Simulation summary

[r2SCAN+rVV10] beta-divanadium pentoxide, hole trapped by its own lattice distortion: self-trapping energy = 0.32 eV, trap level above the valence band edge = 0.96 eV, lattice deformation energy = 0.64 eV
[r2SCAN+rVV10] In2GeTe6 (C2/c): G-modulus = 10 GPa, Young's modulus = 25 GPa
[GGA-PBEsol] Ca3ZnO4 (Cmmm): average electron effective mass = 0.34 m₀
[r2SCAN meta-GGA] CaHg2 (P6/mmm, no. 191): ∂P_a/∂T at constant strain at 300 K = 3.6 MPa/K, compressive thermal stress along b per unit temperature rise in a fixed cell at 300 K = 3.6 MPa/K, c-axis thermal pressure coefficient at 300 K = 3.4 MPa/K
[r2SCAN+rVV10] GdSbSc (P4/nmm, no. 129): Sc–Sb nearest-neighbor distance = 3.03 Å, Gd–Sb nearest-neighbor distance = 3.17 Å
[r2SCAN with spin–orbit coupling] O7Sn2Sr3 (I4/mmm, no. 139), n-type carriers: absolute Seebeck coefficient S(T = 300 K) at doping level N = 1e+18 cm⁻³ = -360 μV K⁻¹, absolute Seebeck coefficient S(T = 300 K) at doping level N = 1e+19 cm⁻³ = -174 μV K⁻¹, absolute Seebeck coefficient S(T = 300 K) at doping level N = 1e+20 cm⁻³ = -51 μV K⁻¹
[r2SCAN meta-GGA] CuNbZn (I4mm, no. 107): bare conduction-electron plasma energy E_p = 5.82 eV, lowest of the three principal unscreened plasma energies = 4.52 eV, lowest plasmon energy = 16.21 eV, solar absorptance α_s (opaque) = 39 %, daylight transmittance of a 10 nm film = 31 %, width of the hyperbolic frequency range = 0.00 eV
[HSE06 hybrid DFT] AsLi4Na2Sb (I4_1/amd, no. 141): computed band gap = 1.44 eV
[r2SCAN+rVV10] Br6In2Zr (P4/mnc, no. 128): average net Bader charge per In atom = 0.79 e, average net Bader charge per Zr atom = 2.26 e, average net Bader charge per Br atom = -0.64 e
[optPBE-vdW] Hg3Zn5S6Se2 (P3m1), +1.6% biaxial strain in the (0001) plane, other dimensions held: strain energy per atom = 3.929 meV per atom, mean in-plane stress σ_∥ (positive = tensile) = 1.771 GPa
[r2SCAN with spin–orbit coupling] Hf2CrCo3 (R-3m): anisotropy constant K = 3.30 MJ/m³, magnetocrystalline energy = 0.44 meV per magnetic atom, anisotropy field = 11 T, magnetic hardness parameter κ = 2.80, BH_max limit = 105 kJ/m³, μ₀M_spin = 0.73 T
[r2SCAN meta-GGA] Fe2LaSi2 (I4/mmm, no. 139): absorptive part of the interband relative permittivity at 3 eV = 12, absorptive part of the interband relative permittivity at 5 eV = 9.6
[r2SCAN+rVV10 with HSE06 band edges] cubic Cu3VS4(100) on a tetragonal CaO2(001) substrate: valence band lineup (Cu3VS4 measured from CaO2) = 1.71 eV, conduction band lineup (Cu3VS4 measured from CaO2) = -1.40 eV
[r2SCAN meta-GGA] (010) disodium hexatitanate surface (C2/m, no. 12): specific surface energy = 0.91 J/m^2
[r2SCAN meta-GGA] Al9Mg2Sr3 (Immm, no. 71): plasma energy = 3.71 eV, root-mean-square Fermi velocity = 5.77 ×10⁵ m/s, bulk resistivity × electron mean free path = 22.6 ×10⁻¹⁶ Ω m², minimum plasma energy ħω_p = 3.09 eV, ħω_p (max) = 4.33 eV, resistivity–mean free path product along the best axis = 19.0 ×10⁻¹⁶ Ω m²
[r2SCAN meta-GGA] FrIn5S8 (C2/m, no. 12): E_above_hull = 0.0 meV per atom, crystal density = 5.08 g cm⁻³, ΔE_f with SOC = -0.885 eV/atom